## KSr2Si4O10F (P-1)
r²SCAN results
magnetic moment: 0.00 Bohr magnetons per atom